DFT results

Within RPBE, stannite-type CZTS is found to have a unit cell volume of 347.5 Å³ and a number of formula units Z of 2.
Within r2SCAN+rVV10, Cu2HfRuS5 (Pmn21, No. 31) is found to have a unit-cell volume (72 atoms) of 1215 Å³ and a volume per atom of 16.88 Å³.
Cu4MnSe4 (R-3m) was studied in r²SCAN, where its volume of the unit cell (hexagonal axes) equals 523.5 Å³ and its number of formula units Z equals 3.
Within PET-MAD-S 1.6 (machine-learned potential), CuIn2BiSe2 (I-4m2, No. 119) is found to have a volume of the conventional unit cell (12 atoms) of 344.8 Å³.
alpha-Zn3P2 (P42/nmc) was studied in MACE-MPA-0+D3(BJ) (machine-learned potential), where its volume of the unit cell equals 722.7 Å³ and its number of formula units Z equals 8.
Within GGA-PBEsol, D019 V3Sn is found to have a unit cell volume (8 atoms) of 120.0 Å³.
CuZn2ScSe4 (I-42m) was studied in PET-OMAD-S (machine-learned potential), where its volume of the conventional unit cell (Z = 2) equals 368.1 Å³.
Cd3Mn2O5 (C2/m, No. 12) was studied in r2SCAN+U, where its unit cell volume equals 245.0 Å³ and its number of atoms in the cell equals 20.